We ran r²SCAN+U on monoclinic ZrVO4 (P2/c) and found that its zirconium electric field gradient (V_zz) is -7.09 ×10²¹ V/m², its Zr-site field-gradient asymmetry parameter is 0.61, its magnitude of e²qQ/h at the Zr site is 30.2 MHz, its highest NQR transition frequency for Zr is 8.50 MHz, its vanadium electric field gradient (V_zz) is 4.85 ×10²¹ V/m² and its V-site field-gradient asymmetry parameter is 0.48.

When tetragonal Cs2SrCaAs2 (P-4m2) is calculated with r²SCAN+rVV10, the arsenic electric field gradient (V_zz) is -4.46 ×10²¹ V/m², the As-site field-gradient asymmetry parameter is 0.09, the magnitude of e²qQ/h at the As site is 33.6 MHz and the highest NQR transition frequency for As is 16.8 MHz.

When monoclinic VBrCl3 (P2_1/m) is calculated with r²SCAN+U+rVV10, the vanadium electric field gradient (V_zz) is 8.50 ×10²¹ V/m², the V-site field-gradient asymmetry parameter is 0.07, the magnitude of e²qQ/h at the V site is 10.7 MHz, the highest NQR transition frequency for V is 2.29 MHz, the bromine electric field gradient (V_zz) is 21.9 ×10²¹ V/m² and the Br-site field-gradient asymmetry parameter is 0.72.

When tetragonal TiCu4ZnAl2 (I4_1/amd) is calculated with r²SCAN, the titanium electric field gradient (V_zz) is 0.94 ×10²¹ V/m², the Ti-site field-gradient asymmetry parameter is 0.00, the magnitude of e²qQ/h at the Ti site is 5.64 MHz, the highest NQR transition frequency for Ti is 1.21 MHz, the copper electric field gradient (V_zz) is -1.62 ×10²¹ V/m² and the Cu-site field-gradient asymmetry parameter is 0.37.

When monoclinic TaP2NCl12 (C2/c) is calculated with r²SCAN+rVV10, the nitrogen electric field gradient (V_zz) is 6.69 ×10²¹ V/m², the N-site field-gradient asymmetry parameter is 0.17, the magnitude of e²qQ/h at the N site is 3.31 MHz and the highest NQR transition frequency for N is 2.62 MHz.

When orthorhombic BaCu3Al2 (Cmcm) is calculated with r²SCAN, the barium electric field gradient (V_zz) is -11.7 ×10²¹ V/m², the Ba-site field-gradient asymmetry parameter is 0.11, the magnitude of e²qQ/h at the Ba site is 67.0 MHz, the highest NQR transition frequency for Ba is 33.6 MHz, the aluminum electric field gradient (V_zz) is -0.78 ×10²¹ V/m² and the Al-site field-gradient asymmetry parameter is 0.32.

When monoclinic Ba2MgIn2Bi4 (C2/m) is calculated with r²SCAN+rVV10, the barium electric field gradient (V_zz) is 1.57 ×10²¹ V/m², the Ba-site field-gradient asymmetry parameter is 0.69, the magnitude of e²qQ/h at the Ba site is 8.99 MHz, the highest NQR transition frequency for Ba is 4.84 MHz, the magnesium electric field gradient (V_zz) is 0.51 ×10²¹ V/m² and the Mg-site field-gradient asymmetry parameter is 0.59.

We ran r²SCAN on La2Ni3Si5 (Ibam) and found that its lanthanum electric field gradient (V_zz) is 4.53 ×10²¹ V/m², its La-site field-gradient asymmetry parameter is 0.54, its magnitude of e²qQ/h at the La site is 22.5 MHz and its highest NQR transition frequency for La is 4.68 MHz.

When RbGdO2 (R-3m) is calculated with r²SCAN, the rubidium electric field gradient (V_zz) is -11.6 ×10²¹ V/m², the Rb-site field-gradient asymmetry parameter is 0.00, the magnitude of e²qQ/h at the Rb site is 37.5 MHz, the highest NQR transition frequency for Rb is 18.8 MHz, the gadolinium electric field gradient (V_zz) is 18.9 ×10²¹ V/m² and the Gd-site field-gradient asymmetry parameter is 0.00.

We ran r²SCAN on Ra2EuTeO6 (Fm-3m) and found that its radium electric field gradient (V_zz) is 0.00 ×10²¹ V/m², its europium electric field gradient (V_zz) is 0.00 ×10²¹ V/m², its tellurium electric field gradient (V_zz) is 0.00 ×10²¹ V/m², its oxygen electric field gradient (V_zz) is 9.42 ×10²¹ V/m², its O-site field-gradient asymmetry parameter is 0.00 and its magnitude of e²qQ/h at the O site is 5.83 MHz.

We ran r²SCAN on orthorhombic CdPd2PtO6 (Cmmm) and found that its cadmium electric field gradient (V_zz) is -10.6 ×10²¹ V/m² and its Cd-site field-gradient asymmetry parameter is 0.85.

We ran r²SCAN on monoclinic Sc4Nb2Sn3N3 (C2/c) and found that its niobium electric field gradient (V_zz) is 3.80 ×10²¹ V/m², its Nb-site field-gradient asymmetry parameter is 0.35, its magnitude of e²qQ/h at the Nb site is 29.4 MHz and its highest NQR transition frequency for Nb is 4.85 MHz.

When trigonal CsRhCdH6 (P312) is calculated with r²SCAN, the cadmium electric field gradient (V_zz) is 20.1 ×10²¹ V/m², the Cd-site field-gradient asymmetry parameter is 0.00, the hydrogen electric field gradient (V_zz) is 1.09 ×10²¹ V/m², the H-site field-gradient asymmetry parameter is 0.30, the magnitude of e²qQ/h at the H site is 0.075 MHz and the highest NQR transition frequency for H is 0.062 MHz.

When Tl2Ag2PuSe4 (C2/m) is calculated with r²SCAN+rVV10, the thallium electric field gradient (V_zz) is -3.65 ×10²¹ V/m², the Tl-site field-gradient asymmetry parameter is 0.01, the silver electric field gradient (V_zz) is 0.66 ×10²¹ V/m² and the Ag-site field-gradient asymmetry parameter is 0.61.

We ran r²SCAN+U on orthorhombic BaNiPdO4 (Imma) and found that its barium electric field gradient (V_zz) is -13.2 ×10²¹ V/m², its Ba-site field-gradient asymmetry parameter is 0.78, its magnitude of e²qQ/h at the Ba site is 75.1 MHz, its highest NQR transition frequency for Ba is 41.2 MHz, its nickel electric field gradient (V_zz) is 7.19 ×10²¹ V/m² and its Ni-site field-gradient asymmetry parameter is 0.03.

When monoclinic Sr3Pd7Sb2 (P2/m) is calculated with r²SCAN, the antimony electric field gradient (V_zz) is -11.5 ×10²¹ V/m², the Sb-site field-gradient asymmetry parameter is 0.90, the magnitude of e²qQ/h at the Sb site is 151 MHz and the highest NQR transition frequency for Sb is 40.7 MHz.